We ran r2SCAN meta-GGA on the 119Sn nuclear gamma resonance (NGR) spectrum of YPt$_{2}$Sn in Cmcm, No. 63 and found that its Sn IS vs. CaSnO$_{3}$ or SnO$_{2}$ is 1.69 mm/s, its tin quadrupole splitting Δ is -0.90 mm/s, its EFG V$_{zz}$ (Sn) is 10.8 ×10²¹ V/m² and its asymmetry parameter η of the Sn EFG tensor is 0.05.
When the 119Sn nuclear gamma resonance (NGR) spectrum of IrSnP in P2$_{1}$/c, No. 14 is calculated with r2SCAN meta-GGA, the Sn IS vs. CaSnO$_{3}$ or SnO$_{2}$ is 2.15 mm/s, the tin quadrupole splitting Δ is -1.29 mm/s, the EFG V$_{zz}$ (Sn) is 15.4 ×10²¹ V/m² and the asymmetry parameter η of the Sn EFG tensor is 0.25.